Q: What does PBEsol give for Ti3AgN (P63/mmc)?
A: The formation energy per atom is -0.80 eV per atom.

Q: What does r²SCAN give for Ag3 F8 Zn1 (Cm, monoclinic)?
A: The formation energy per atom is -1.55 eV per atom.

Q: What does r2SCAN+rVV10 give for CuInI3Br (P1)?
A: The formation energy per atom is -0.54 eV per atom.

Task: estimate the r²SCAN result for platinum manganese (P4/mmm, tetragonal).
Answer: formation energy per atom -0.76 eV per atom